First-principles data

When CuZr2S4 (Fd-3m) is calculated with PBEsol, quasi-harmonic to first order, the average linear thermal expansion coefficient at 300 K (PBEsol) is 7.9 ppm/°C, the mean linear CTE (300–1000 K, PBEsol) is 8.8 ppm/°C, the GGA-PBEsol mean Grüneisen coefficient at 300 K is 1.22 and the (∂P/∂T)_V at 300 K from PBEsol is 2.36 MPa/K.

We ran r2SCAN+rVV10 on CsCd2Sb2 (I4/mmm, tetragonal) and found that its E_form is -0.35 eV atom⁻¹.